{"compound": "ζ-Fe2N-type W2C(101)–Cu(001) interface", "method": "r²SCAN+rVV10", "interface separation energy [J/m^2]": 3.44, "work of adhesion (lesser of the work of separation and twice the metal surface energy) [J/m^2]": 3.44, "θc [°]": 45.3, "vertical distance across the interface [Å]": 1.53}
{"compound": "BaSeSO6", "space_group": "R3", "system": "under biaxial strain of +1.6% in the (0001) plane", "method": "HSE06+D3", "lowest zone-center optical phonon frequency (negative if imaginary) [cm⁻¹]": 30.46}
{"compound": "C6H5IO", "space_group": "P2_12_12_1", "method": "r²SCAN+rVV10 shifted to the HSE06 gap", "refractive index extrapolated to infinite wavelength": 1.84, "optical dielectric constant": 3.39, "refractive index at a wavelength of 589 nm": 1.89, "static electronic birefringence": 0.140, "birefringence value (Δn) at λ = 589 nm": 0.156, "νd": 23}
{"compound": "BaIrSnO6", "space_group": "P312", "method": "revTPSS", "remark": "doubtful: the run may have ended in a false, metastable or unconverged electronic or spin state", "density of electronic states g(E) within roughly 0.2 eV on either side of the Fermi level [states/eV per atom]": 1.008, "largest on-site spin moment [μB]": 0.000}
{"compound": "Rh4Pt2In2B", "space_group": "I4/mmm", "method": "r2SCAN", "N(EF) with SOC [per eV per atom]": 0.83}
{"compound": "Ca4MgS5", "space_group": "Immm", "method": "HSE06", "formation energy from the elements [eV/atom]": -2.2}
{"compound": "rock-salt RbF", "space_group": "Fm-3m", "observed": "C44 = 9.5 GPa (rock-salt)", "method": "HSE06", "C33 [GPa]": 53.5, "C44 [GPa]": 10.8, "C66 [GPa]": 10.8}
{"compound": "CeFeGe3", "space_group": "I4mm", "method": "r2SCAN", "F_vib including zero-point energy at 50 K [meV per atom]": 29, "F_vib including zero-point energy at 100 K [meV per atom]": 25, "F_vib including zero-point energy at 200 K [meV per atom]": 5, "F_vib including zero-point energy at 298 K [meV per atom]": -27, "F_vib including zero-point energy at 600 K [meV per atom]": -166, "F_vib including zero-point energy at 1000 K [meV per atom]": -409}
{"compound": "Cd3Be2S4Te", "space_group": "R3m", "method": "HISS+SOC", "computed energy band gap [eV]": 2.0}
{"compound": "SrCrO4", "space_group": "I41/a", "system": "interstitial O", "method": "r²SCAN with HSE06 band edges", "remark": "further charges may be stable", "(2+/0) transition level below the conduction band [eV]": 2.46, "(0/2-) transition level above the valence band [eV]": 3.30, "(0/2-) transition level below the conduction band [eV]": 0.55}
{"compound": "CdZn4Se2Te3", "space_group": "R3m", "system": "uniaxially strained by +2% along [1-100], zero transverse strain", "method": "Stillinger-Weber (force field)", "lowest zone-center optical phonon frequency (negative if imaginary) [cm⁻¹]": 32.67}
{"compound": "Al4Ni", "space_group": "C2/m", "method": "PBEsol", "density of electronic states g(E) within roughly 0.4 eV on either side of the Fermi level [states/eV per atom]": 0.363}
{"compound": "RhAu4Zn5", "space_group": "P4/mmm", "method": "r2SCAN", "perceptual lightness L*": 86, "a*": 4, "CIE b*": 5, "colour coordinate C* (CIELAB)": 6}
{"compound": "α-PbO2-type SnO2", "system": "sulfur replacing oxygen (S_O), at the chemical potential limit most favorable to the defect", "method": "r²SCAN with HSE06 band edges", "remark": "further charges may be stable", "defect formation energy at the valence band maximum (q = +4) [eV]": -4.11, "defect formation energy at the valence band maximum (q = +3) [eV]": -2.15, "defect formation energy at the valence band maximum (q = +2) [eV]": -1.63, "defect formation energy at the valence band maximum (q = +1) [eV]": 0.46, "defect formation energy at the valence band maximum (q = 0) [eV]": 2.25}
{"compound": "gamma-In2Se3", "method": "r²SCAN+rVV10", "In-projected mean phonon frequency [cm⁻¹]": 119, "Se-projected mean phonon frequency [cm⁻¹]": 140}
{"compound": "NiGa2GeO6", "space_group": "C2/c", "method": "r²SCAN+U", "F_vib including zero-point energy at 50 K [meV per atom]": 75, "F_vib including zero-point energy at 100 K [meV per atom]": 74, "F_vib including zero-point energy at 200 K [meV per atom]": 67, "F_vib including zero-point energy at 298 K [meV per atom]": 53, "F_vib including zero-point energy at 600 K [meV per atom]": -22, "F_vib including zero-point energy at 1000 K [meV per atom]": -177}
{"compound": "Zr3TaC4", "space_group": "Pm-3m", "method": "r2SCAN", "average volume per atom [Å^3/atom]": 12}
{"compound": "La6CO5", "space_group": "C2/m", "system": "(010) surface, 16.4 Å film", "method": "r²SCAN+D3(BJ)-ATM", "work function Φ [eV]": 2.6}
{"compound": "Gd2Tl", "space_group": "P6_3/mmc", "method": "r2SCAN", "density of states at the Fermi level [per eV per atom]": 0.80}
{"compound": "La10Bi8O27", "space_group": "P1", "method": "r2SCAN", "a-axis hole effective mass [mₑ]": 0.77}
{"compound": "In2CoNiSn2", "space_group": "R3m", "method": "PET-MAD-S 1.6 (machine-learned potential)", "average volume per atom [Å^3/atom]": 19}
{"compound": "Ga5H9", "space_group": "I4mm", "system": "P = 0.5 GPa", "method": "HSEsol", "computed energy band gap [eV]": 3.1}
{"compound": "MgAu2F8", "space_group": "C2/m", "method": "r²SCAN+rVV10", "formation energy from the elements [eV/atom]": -1.9}
{"compound": "amorphous Si44H33N23 at 2.417 g/cm³", "method": "r²SCAN+rVV10", "remark": "a learned potential made the glass; this method failed its lab check; its conductivities tend to be low", "Allen–Feldman κ at 100 K [W/(m K)]": 0.381, "Allen–Feldman κ at 150 K [W/(m K)]": 0.534, "Allen–Feldman κ at 200 K [W/(m K)]": 0.639, "Allen–Feldman κ at 250 K [W/(m K)]": 0.715, "Allen–Feldman κ at 400 K [W/(m K)]": 0.843, "Allen–Feldman κ at 500 K [W/(m K)]": 0.887}